TiVN (P4/nmm, No. 129); r²SCAN; ΔEf: -1.36 eV atom⁻¹
Sr2Rh2Ga (C2/c); r²SCAN; ΔEf: -0.53 eV atom⁻¹
Sc6MgIr5 (Immm, No. 71); r²SCAN; ΔEf: -0.96 eV atom⁻¹
SnGe3Si2N8 (R-3m, No. 166); r²SCAN (remark: doubtful: two programs disagree under PBEsol); ΔEf: -0.24 eV atom⁻¹
ZrRuCoGe (F-43m); HSE06 (remark: doubtful: it includes the strain energy of another functional's geometry); ΔEf: -0.66 eV atom⁻¹
Al4GeO8 (P21, No. 4); r²SCAN; ΔEf: -2.94 eV atom⁻¹
Zr2FeZn (P4/mmm, No. 123); AM05; ΔEf: -0.24 eV atom⁻¹
Sc2FeGa8 (P4/mmm, No. 123); r²SCAN; ΔEf: -0.41 eV atom⁻¹
Zn2PbSnTe4 (P2/m, No. 10); r²SCAN; ΔEf: -0.28 eV atom⁻¹
Sr2ScTaO6 (C2/m, No. 12); r²SCAN; ΔEf: -3.50 eV atom⁻¹
Ti2IrPt5 (Pbam, No. 55); r²SCAN; ΔEf: -0.90 eV atom⁻¹
CrPt4CoP (P4/mmm); BEEF-vdW (remark: doubtful); ΔEf: -0.21 eV atom⁻¹
W6PCl17 (C2); r2SCAN+U+rVV10; ΔEf: -0.89 eV atom⁻¹
Hf6O (R-3, No. 148); r²SCAN; ΔEf: -0.87 eV atom⁻¹
Zr3VSe8 (C2/m, No. 12); r2SCAN+rVV10; ΔEf: -1.33 eV atom⁻¹
AgVCl5 (P-1, No. 2); HSE06; ΔEf: -1.12 eV atom⁻¹
Zr4SiN5 (R-3m, No. 166); PET-OMAD-S (machine-learned potential); ΔEf: -1.53 eV atom⁻¹
MnZrO3 (R3c, No. 161); r2SCANh; ΔEf: -3.04 eV atom⁻¹
Cu2GeTe2S (Cmc21, No. 36); HSE06+D3; ΔEf: -0.16 eV atom⁻¹
Mg3SSeTe (Cm); mBEEF; ΔEf: -1.34 eV atom⁻¹
CoZnB (Cmcm); r²SCAN; ΔEf: -0.11 eV atom⁻¹
MgBeTe2 (Pmc21, No. 26); r2SCAN+rVV10; ΔEf: -0.69 eV atom⁻¹
Ca2LaVN4 (Pmn21); r²SCAN; ΔEf: -1.39 eV atom⁻¹
Sc4SiBr6 (Pbam); r2SCAN+rVV10; ΔEf: -1.66 eV atom⁻¹